Calculated properties

Compound, Symmetry, Functional, Result
K2SrTa2O7, I4/mmm, r²SCAN, density 6.16 g/cm^3; decomposition energy (negative if stable) -44 meV per atom; cohesive energy (E_coh) 6.28 eV per atom
InIr₂Fe₄Si, "P-4m2, #115", r²SCAN, DOS at the Fermi level 0.54 per eV per atom